A complex of a substitutional C impurity at the N site and a substitutional In impurity at the Ga site in wurtzite GaN in P63mc was studied in HSE06, where its trap level Et − Ev (0/1-) equals 1.02 eV and its trap depth Ec − Et (0/1-) equals 2.18 eV.
Within r²SCAN with spin–orbit coupling, cubic CrCoRuSi in F-43m is found to have an orbital contribution to the Cr magnetic moment with spins oriented along the a axis of -0.010 Bohr magnetons, an orbital contribution to the Co magnetic moment with spins oriented along the a axis of 0.026 Bohr magnetons and an orbital contribution to the Ru magnetic moment with spins oriented along the a axis of 0.019 Bohr magnetons.
Y4CoSn8 in Pmm2 was studied in r2SCAN, where its Y 4d PDOS per atom integrated over occupied states equals 2.2, its occupied Y 4d band centre relative to EF equals -2.14 eV, its Co 3d PDOS per atom integrated over occupied states equals 8.1, its occupied Co 3d band centre relative to EF equals -1.65 eV, its Sn 5s PDOS per atom integrated over occupied states equals 1.4 and its occupied Sn 5s band centre relative to EF equals -7.37 eV.
Within r2SCAN, a random alloy of Cu2ZnSi0.5Ge0.5S4 in Pmn21 is found to have a volume per atom of 18.2 Å3/atom.